When ScPtP (P-6m2, No. 187) is calculated with hybrid DFT (HSE06), the E_f is -1.4 eV/atom.
We ran DFT (r2SCAN) on Al2SnO5 (Cmcm, No. 63) and found that its K0 is 187 GPa.